First-principles data

Ni₂TaZn in P4/mmm, No. 123 | r²SCAN | unit cell volume (4 atoms) 51.26 Å³ | volume per atom 12.81 Å³
AuS in P6₃mc, No. 186 | PW91 | volume of the conventional unit cell 91.38 Å³ | number of atoms in the cell 4
TiO₂(B) | r²SCAN | volume of the conventional unit cell 286.9 Å³ | number of formula units Z 8 | volume per atom 11.95 Å³
CsVTeO6 in Ima2 | r²SCAN+U | conventional cell volume 513.7 Å³ | number of atoms in the cell 36
In3GaPSb3 in Pm | r²SCAN | cell volume V 247.9 Å³ | number of atoms in the cell 8
SiC in P-6m2, No. 187 | GFN1-xTB (tight binding) | cell volume 19.55 Å³ | number of atoms in the cell 2
C₆H₁₃Cl₂NO₂PtS in P-1, No. 2 | r²SCAN+rVV10 | cell volume (Z = 2) 554.3 Å³
FeCa₂O₄ in Cmce, No. 64 | r²SCAN | cell volume V 329.0 Å³ | number of formula units Z 4